First-principles data

| Formula | Space group | Method | Cell volume (16 atoms) [Å³] |
|---|---|---|---|
| triclinic ordered Sn0.5Ge0.5Se0.125S0.125Te0.75 | P-1 | DFT-PBEsol | 428.8 |